Simulation summary

r²SCAN run on ScCo2Si3 (space group C2/m) finished: density of states at the Fermi level = 0.28 per eV per atom
r²SCAN run on VSbS2 (space group C2/c) finished: density of states at the Fermi level = 0.36 per eV per atom
r²SCAN run on Ti2SnS4 (space group C2/m) finished: density of states at the Fermi level = 0.45 per eV per atom
r²SCAN run on Bi2Ir2O7 pyrochlore finished: density of states at the Fermi level = 0.37 per eV per atom
r²SCAN run on Ni3S2 (space group P-421m) finished: density of states at the Fermi level = 0.67 per eV per atom
r²SCAN run on Mn2RhPt (space group P4/mmm) finished: density of states at the Fermi level = 0.89 per eV per atom
r²SCAN run on Ag6ZnIn2 (space group P42/mnm) finished: density of states at the Fermi level = 0.26 per eV per atom
r²SCAN+rVV10 run on NbTe3 (space group P21/m) finished: density of states at the Fermi level = 0.35 per eV per atom
r²SCAN run on Y3Zn4In2 (space group C2/m) finished: density of states at the Fermi level = 0.54 per eV per atom
r²SCAN run on NaLi4Pa3Se8 (space group R-3m) finished: density of states at the Fermi level = 0.41 per eV per atom
r²SCAN run on Hf2TaMn3 (space group P63/mmc) finished: density of states at the Fermi level = 0.75 per eV per atom
r²SCAN run on Th5Sn4 (space group P63/mcm) finished: density of states at the Fermi level = 0.67 per eV per atom